crystal	symmetry	theory	remark	result
In<sub>2</sub>AlGaO<sub>6</sub>	R3	RPBE+D3	-	unit cell volume (hexagonal axes) 338.3 Å³; number of formula units Z 3; volume per atom 11.28 Å³
CaNb<sub>2</sub>O<sub>6</sub>	C2/m	HSE06	doubtful: the cells may differ in a second way, such as a distortion that only some of them made, so their differences needn't come from the stated change	unit cell volume 248.0 Å³; number of formula units Z 2; volume per atom 13.78 Å³
VCl<sub>2</sub>I	Cmcm	rVV10	-	unit-cell volume 446.8 Å³; number of formula units Z 4; volume per atom 27.92 Å³
Zr<sub>2</sub>TiC	P-6m2	r2SCAN	-	volume of the conventional unit cell 137.8 Å³; number of atoms in the cell 8
L12 TiAl<sub>3</sub>	Pm-3m	PBEsol	-	cell volume 61.58 Å³; number of formula units Z 1
rocksalt NaBr	Fm-3m	HSE06	-	cell volume (8 atoms) 215.3 Å³
NaSr<sub>2</sub>LaSe<sub>4</sub>	P2/m	HISS	-	unit cell volume (8 atoms) 235.4 Å³
Bi3GaO6	R3	WC	-	unit cell volume (hexagonal axes) 442.0 Å³; number of formula units Z 3; volume per atom 14.73 Å³